Calculated properties

## hexagonal SnZnK2 in P63/mmc, No. 194
r²SCAN+rVV10 results
energy relative to the most stable decomposition products: 69 meV per atom